compound, space group, system, functional, remark, defect formation energy at mid-gap [eV]
strontium gold oxide SrAu2O4, "I41/a, no. 88", "interstitial oxygen, in equilibrium with the phases into which the crystal would decompose", r²SCAN with HSE06 band edges, further charges may be stable, 2.46